Computed values

When trigonal GaB2N2P (P3m1, no. 156) is calculated with SCAN, the volume of the unit cell (6 atoms) is 58.32 Å³.
When trigonal Pt2Al3 (P-3m1, no. 164) is calculated with optB86b-vdW, the unit cell volume is 80.45 Å³ and the number of formula units Z is 1.
When NdB6 (Pm-3m) is calculated with revPBE, the unit cell volume is 71.75 Å³, the number of atoms in the cell is 7 and the volume per atom is 10.25 Å³.
We ran PBEsol on tetragonal Rb2AuBr (P4/mmm, no. 123) and found that its unit cell volume (4 atoms) is 133.3 Å³.
When orthorhombic MgFeScS4 (Imma, no. 74) is calculated with r2SCAN, the unit cell volume is 562.8 Å³, the number of atoms in the cell is 28 and the volume per atom is 20.10 Å³.
When monoclinic Ga3BN4 (Cm, no. 8) is calculated with r2SCAN+rVV10, the unit-cell volume (Z = 2) is 157.9 Å³.
When monoclinic TaNb4P5 (C2/m, no. 12) is calculated with optB88-vdW, the volume of the conventional unit cell is 332.1 Å³ and the number of atoms in the cell is 20.
When rhombohedral indium monoselenide is calculated with PET-OMAD-S+D3(BJ) (machine-learned potential), the volume of the unit cell (hexagonal axes, Z = 6) is 327.7 Å³.
We ran r2SCAN on Cu2ZnSnTe3Se (Cm) and found that its conventional cell volume (16 atoms) is 435.0 Å³.
When hexagonal W4TaN5 (P-6m2, no. 187) is calculated with PBEsol, the unit cell volume (Z = 1) is 101.7 Å³.
We ran r2SCAN on Sc4RhAu2Ag (R-3m) and found that its unit cell volume (hexagonal axes, 24 atoms) is 450.8 Å³.
We ran PBE on orthorhombic ScVSi2 (Pmc2_1, no. 26) and found that its conventional cell volume is 123.4 Å³ and its number of formula units Z is 2.
When Cd27Be6Ga2S35 (P1) is calculated with r2SCANh, the unit cell volume (Z = 1) is 1595 Å³.
When perovskite potassium trifluorozincate is calculated with RPBE, the cell volume V (Z = 1) is 74.60 Å³.
We ran PET-OMat-S (machine-learned potential) on tetragonal Zr8SnGe3 (I4mm, no. 107) and found that its cell volume is 504.0 Å³ and its number of formula units Z is 2.
When triclinic C10H12MoO2S4 (P-1, no. 2) is calculated with r2SCAN+rVV10, the cell volume is 696.6 Å³, the number of atoms in the cell is 58 and the volume per atom is 12.01 Å³.